Computed values

Compound, Symmetry, Method, Result
zinc nickel iron fluoride (ZnNiFeF₆), "P4₂nm, no. 102", r2SCAN+U, rms vibrational amplitude of zinc along a single axis at T = 0 K 0.042 Å; rms vibrational amplitude of nickel along a single axis at T = 0 K 0.040 Å; rms vibrational amplitude of iron along a single axis at T = 0 K 0.042 Å; rms vibrational amplitude of fluorine along a single axis at T = 0 K 0.062 Å
L12 MnNi3, Pm-3m, r2SCAN, rms vibrational amplitude of manganese along a single axis at T = 0 K 0.039 Å; rms vibrational amplitude of nickel along a single axis at T = 0 K 0.039 Å
β-CaAlF₅, -, r2SCAN, rms vibrational amplitude of calcium along a single axis at T = 0 K 0.047 Å; rms vibrational amplitude of aluminum along a single axis at T = 0 K 0.045 Å; rms vibrational amplitude of fluorine along a single axis at T = 0 K 0.065 Å
Na5MnO4, Pmn21, r2SCAN+U, rms vibrational amplitude of sodium along a single axis at T = 0 K 0.065 Å; rms vibrational amplitude of manganese along a single axis at T = 0 K 0.042 Å; rms vibrational amplitude of oxygen along a single axis at T = 0 K 0.062 Å
Cs₂B₁₂Cl₁₂, "R3̄, no. 148", r2SCAN, rms vibrational amplitude of cesium along a single axis at T = 0 K 0.058 Å; rms vibrational amplitude of boron along a single axis at T = 0 K 0.060 Å; rms vibrational amplitude of chlorine along a single axis at T = 0 K 0.068 Å
Ba3B2S6, C2/c, r2SCAN+rVV10, rms vibrational amplitude of barium along a single axis at T = 0 K 0.041 Å; rms vibrational amplitude of boron along a single axis at T = 0 K 0.062 Å; rms vibrational amplitude of sulfur along a single axis at T = 0 K 0.057 Å
Ba₂NH, "R3̄m, no. 166", r2SCAN, rms vibrational amplitude of barium along a single axis at T = 0 K 0.042 Å; rms vibrational amplitude of nitrogen along a single axis at T = 0 K 0.079 Å; rms vibrational amplitude of hydrogen along a single axis at T = 0 K 0.176 Å
KNaReH9, Pnma, r2SCAN, rms vibrational amplitude of potassium along a single axis at T = 0 K 0.066 Å; rms vibrational amplitude of sodium along a single axis at T = 0 K 0.076 Å; rms vibrational amplitude of rhenium along a single axis at T = 0 K 0.038 Å; rms vibrational amplitude of hydrogen along a single axis at T = 0 K 0.149 Å
potassium phosphide (K₃P₁₁), "Pbcn, no. 60", r2SCAN+rVV10, rms vibrational amplitude of potassium along a single axis at T = 0 K 0.070 Å; rms vibrational amplitude of phosphorus along a single axis at T = 0 K 0.060 Å
niobium boride (Nb₃B₂), "P4/mbm, no. 127", r2SCAN, rms vibrational amplitude of niobium along a single axis at T = 0 K 0.029 Å; rms vibrational amplitude of boron along a single axis at T = 0 K 0.056 Å
rubidium lead oxide (Rb₂PbO₃), "Cmc2₁, no. 36", r2SCAN, rms vibrational amplitude of rubidium along a single axis at T = 0 K 0.052 Å; rms vibrational amplitude of lead along a single axis at T = 0 K 0.033 Å; rms vibrational amplitude of oxygen along a single axis at T = 0 K 0.070 Å
ilmenite CoMnO₃, -, r2SCAN+U, rms vibrational amplitude of cobalt along a single axis at T = 0 K 0.039 Å; rms vibrational amplitude of manganese along a single axis at T = 0 K 0.034 Å; rms vibrational amplitude of oxygen along a single axis at T = 0 K 0.051 Å
ScCrTeO₆, "P3̄1c, no. 163", r2SCAN+U, rms vibrational amplitude of scandium along a single axis at T = 0 K 0.041 Å; rms vibrational amplitude of chromium along a single axis at T = 0 K 0.035 Å; rms vibrational amplitude of tellurium along a single axis at T = 0 K 0.027 Å; rms vibrational amplitude of oxygen along a single axis at T = 0 K 0.052 Å
K₃VO(CO₃)(O₂)₂, "Cm, no. 8", r2SCAN, rms vibrational amplitude of potassium along a single axis at T = 0 K 0.064 Å; rms vibrational amplitude of vanadium along a single axis at T = 0 K 0.044 Å; rms vibrational amplitude of carbon along a single axis at T = 0 K 0.057 Å; rms vibrational amplitude of oxygen along a single axis at T = 0 K 0.069 Å
zinc manganese iron oxide (Zn₃MnFe₈O₁₆), "P4̄m2, no. 115", r2SCAN+U, rms vibrational amplitude of zinc along a single axis at T = 0 K 0.040 Å; rms vibrational amplitude of manganese along a single axis at T = 0 K 0.041 Å; rms vibrational amplitude of iron along a single axis at T = 0 K 0.039 Å; rms vibrational amplitude of oxygen along a single axis at T = 0 K 0.052 Å
δ-Y₂S₃, -, r2SCAN, rms vibrational amplitude of yttrium along a single axis at T = 0 K 0.040 Å; rms vibrational amplitude of sulfur along a single axis at T = 0 K 0.051 Å